According to r²SCAN+U, Fe3CuNa3O8 [#166] has a nearest neighbours (Cu–O) of 1.99 Å, a nearest neighbours (Fe–O) of 2.01 Å and a nearest neighbours (Na–O) of 2.35 Å.
According to r2SCAN meta-GGA, a random alloy of Ca0.1Ba0.9WO4 [#88] has a volume of 16.4 Å³ per atom.
At the r2SCAN meta-GGA level, Ca4P6N12S [#217] shows a rms displacement along one axis at 298 K (Ca) of 0.092 Å, a rms displacement along one axis at 298 K (P) of 0.059 Å, a rms displacement along one axis at 298 K (N) of 0.085 Å and a rms displacement along one axis at 298 K (S) of 0.099 Å.
At the r2SCAN meta-GGA level, NbFeAl2 [P4/mmm] shows an interband ε2 (0.5 eV) of 44, an interband ε2 (0.75 eV) of 45, an interband ε2 (1 eV) of 29, an interband ε2 (1.25 eV) of 26, an interband ε2 (1.5 eV) of 21 and an interband ε2 (2 eV) of 20.
At the r2SCAN meta-GGA level, SnIr4Sc3 [#166] shows a states at the Fermi level per eV per atom of its element (Sc 3d) of 0.14, a states at the Fermi level per eV per atom of its element (Ir 5d) of 0.50, a states at the Fermi level per eV per atom of its element (Sn 5s) of 0.047 and a states at the Fermi level per eV per atom of its element (Sn 5p) of 0.21.
At the HSE06 hybrid DFT level, the (001) surface of Ti2Pt2AlSb [I-42d] (ending in Ti2AlSb over 2 Pt, from the bulk band edges) shows a surface electron affinity of 3.25 eV.
At the r²SCAN with HSE06 band edges level, a Bi-site vacancy (V_{Bi}) in Mo3Bi10O24 [#5] (site 4c at 0.24 0.48 0.81, in the growth that favours it most) (remark: further charges may be stable) shows a formation energy with Fermi level in mid gap of 2.04 eV.
At the HSE06 hybrid DFT level, Ga3InAsSb3 [#160] (-4.5% biaxial strain in the (0001) plane, other dimensions held) shows a density of states within about 0.2 eV of the Fermi level of 0.028 states/eV per atom, an energy relative to the unstrained cell of 52.77 meV/atom and a mean in-plane stress, positive in tension of -7.182 GPa.